CsKH2Br4 (I422) by AM05 => cell volume 530.4 Å³, number of formula units Z 2
LaPdSn2 (Cmcm) by PBEsol => cell volume (Z = 4) 394.1 Å³
Pb2CdO3 (I4/mmm) by PBEsol => cell volume 200.5 Å³, number of atoms in the cell 12
Co2NbSi2 (I4/mmm) by HSE06 => cell volume 123.8 Å³, number of atoms in the cell 10, volume per atom 12.38 Å³
Ag2LiSbTe4 (I-42m) by rMS-RPBEl => cell volume 542.0 Å³, number of formula units Z 2
CdMnIn4S8 (P-4) by r²SCAN+rVV10 => cell volume (Z = 1) 349.9 Å³, volume per atom 24.99 Å³
Sr2Au3Si (Pmm2) by PBEsol => cell volume 143.1 Å³, number of formula units Z 1
Hf3NbO8 (Cmmm) by LDA => cell volume (Z = 2) 247.1 Å³
AlCu (R-3m) by EAM (force field) (remark: doubtful: it relaxed to a cell whose proportions differ from the given one's by over 8%) => cell volume (hexagonal axes) 86.50 Å³, number of formula units Z 3
K2Si2O5 (Cc) by PBEsol => cell volume 1663 Å³, number of formula units Z 12
hexagonal La2O3 (P-3m1) by PBE+D3(BJ) => cell volume (Z = 1) 81.84 Å³
MgPrGa (P-62m) by PET-OMat-S (machine-learned potential) => cell volume (9 atoms) 223.6 Å³, volume per atom 24.84 Å³
V3WAl2C2 (P3m1) by PET-OMat-S (machine-learned potential) => cell volume 99.28 Å³, number of atoms in the cell 8
Ge2SeTe (R-3m) by PET-OMAD-S (machine-learned potential) => cell volume (hexagonal axes) 282.9 Å³, number of formula units Z 3
PdNiGeSi (Pmn21) by PET-OMat-S (machine-learned potential) => cell volume 115.4 Å³, number of atoms in the cell 8, volume per atom 14.43 Å³
Nb3Au2 (I4/mmm) by optB86b-vdW => cell volume 175.7 Å³, number of atoms in the cell 10